DFT results

Calculations on Ru_Ge in L12 Ni3Ge (#221) (1 in 8) with r2SCAN yield a near-Fermi-level density of states (DOS, window half-width ≈ 0.4 eV) of 0.701 states/eV per atom, a spin polarization near the Fermi level of -21.46 %, a net magnetic moment of the simulation cell (spin only) of 6.215 μB and a maximum local spin moment of 1.648 μB. Calculations on the scandium hafnium titanium arsenide Sc2HfTiAs4 (#10) with r2SCAN yield a shortest Ti–As bond length of 2.65 angstrom, a shortest Hf–As bond length of 2.69 angstrom and a shortest Sc–As bond length of 2.70 angstrom. With HSE06, we obtain for the barium bismuth technetium oxide Ba2BiTcO6 (#87) a computed minimum direct energy gap of 1.20 eV. With r²SCAN+rVV10 shifted to the HSE06 gap, we obtain for BiBa5SbO2 (#123) a static refractive index n(0) of 2.79, a high-frequency dielectric constant ε_∞ of 7.79, a real part of the complex refractive index at 589 nm of 3.00, a birefringence Δn at long wavelengths of 0.209, a birefringence Δn at 589 nm of 0.084 and a photon energy at which the direct absorption coefficient reaches 1 μm⁻¹ of 1.05 eV. With r2SCAN, we obtain for Rh3PdGe2 (Pmc21) a Rh 4d partial density of states at the Fermi level per eV per Rh atom of 0.87, a Pd 4d partial density of states at the Fermi level per eV per Pd atom of 0.38, a Ge 4s partial density of states at the Fermi level per eV per Ge atom of 0.040 and a Ge 4p partial density of states at the Fermi level per eV per Ge atom of 0.22. With r²SCAN+rVV10, we obtain for PaKTe2Cl (#11) a total magnetic moment per atom of 0.00 μB per atom. Calculations on the Y-Pd-Al compound YPdAl5 (#123) (+1% uniaxial strain along [100], other dimensions held) with rVV10 yield a near-Fermi-level density of states (DOS, window half-width ≈ 0.2 eV) of 0.320 states/eV per atom, an energy relative to the unstrained structure of 0.946 meV per atom and a σ (uniaxial, tension positive) of 1.661 GPa. Calculations on the Sr-Ag-In-Ga compound Sr2AgIn3Ga4 (#115) with r2SCAN yield an average Bader charge of Sr of 1.39 e, an average Bader charge of Ag of -0.50 e, an average Bader charge of In of -0.26 e and an average Bader charge of Ga of -0.37 e. With r²SCAN+rVV10, we obtain for BaSnO3 (100) on MgO (100) an interfacial work of separation of 2.42 J/m2, a d_min (film–substrate) of 2.11 angstrom and an interfacial dipole energy of 0.515 eV. Calculations on YCuO2 (11-22) on BaZrO3 (100) with r²SCAN+rVV10 yield an interfacial work of separation of 1.94 J/m2, a d_min (film–substrate) of 2.05 angstrom and an interfacial dipole energy of 0.03 eV. Calculations on C2H14N2O16P4Sc2 (#13) with r²SCAN+rVV10 yield a shortest H–O bond length of 0.98 angstrom, a shortest N–H bond length of 1.03 angstrom, a shortest H–C bond length of 1.09 angstrom, a shortest P–O bond length of 1.51 angstrom and a shortest Sc–O bond length of 2.06 angstrom. With r2SCAN, we obtain for the (101) surface of calcium ferrite-type CaAl2O4 (Pnma) (ending in O (out of AlO) over half a plane of O, Al (out of AlO) and Ca) an O surface-atom displacement along the outward normal, referenced to the slab center of -0.21 angstrom. With r2SCAN, we obtain for the calcium gold fluoride CaAuF5 (#2) a static ε_r of 6.4. With r2SCAN, we obtain for the Sr-Y-Pd-Ga compound SrYPd2Ga2 (#164) an elastic modulus c11 of 119 GPa, an elastic modulus c12 of 76.6 GPa, an elastic modulus c13 of 49.1 GPa, an elastic modulus c33 of 76.7 GPa, an elastic modulus c44 of 22.3 GPa and an elastic modulus c14 of 1.1 GPa. Calculations on EuN3O9 (#14) with r²SCAN+rVV10 yield a shear modulus μ of 12.0 GPa, an E of 30.9 GPa, a Poisson's ratio ν of 0.28, a calculated density of 3.38 g/cc, a bulk modulus of elasticity of 22.1 GPa and an elastic anisotropy (universal index) of 1.7. Calculations on Cu4TeS3 (#31) with r²SCAN+rVV10 yield an atomic volume of 18.6 Å3/atom.